Calculated properties

## C10H20N2O8 (Pc)
r2SCAN+rVV10 shifted to the HSE06 gap results
real part of the refractive index for E ∥ c at 589 nm: 1.55
refractive index n$_b$ at 589 nm: 1.62
n(589 nm) for E ⊥ bc: 1.63

## AgHfO(AsO$_4$) (C2/c)
r2SCAN shifted to the HSE06 gap results
n(589 nm) for E ⊥ bc: 1.87
refractive index n$_b$ at 589 nm: 1.90
real part of the refractive index for E ∥ c at 589 nm: 1.97

## SiNF (Pmn2$_1$)
r2SCAN+rVV10 shifted to the HSE06 gap results
index of refraction for a-polarized light (589 nm): 1.74
refractive index n$_b$ at 589 nm: 1.61
real part of the refractive index for E ∥ c at 589 nm: 1.72

## Cs2NbI5Br (I4mm)
r2SCAN+rVV10 shifted to the HSE06 gap results
ordinary refractive index at 589 nm: 2.36
real part of the refractive index for E ∥ c at 589 nm: 2.73

## SrSn$_2$Se$_3$ (P$\bar{3}$m1)
r2SCAN+rVV10 shifted to the HSE06 gap results
ordinary refractive index at 589 nm: 4.73
real part of the refractive index for E ∥ c at 589 nm: 3.92

## TaNbO$_2$N$_2$ (C2/m)
r2SCAN shifted to the HSE06 gap results
RI at 589 nm (close to the ab-plane normal): 2.59
refractive index n$_b$ at 589 nm: 2.72
n (λ = 589 nm, E at 8° to a): 2.91

## CsAgMoBr$_6$ (C2)
r2SCAN+U+rVV10 shifted to the HSE06 gap results
index of refraction for a-polarized light (589 nm): 1.63
real part of the refractive index for E ∥ c at 589 nm: 1.93
refractive index n$_b$ at 589 nm: 2.28

## TlCd$_2$F$_5$ (Cmcm)
r2SCAN shifted to the HSE06 gap results
index of refraction for a-polarized light (589 nm): 1.68
refractive index n$_b$ at 589 nm: 1.70
real part of the refractive index for E ∥ c at 589 nm: 1.69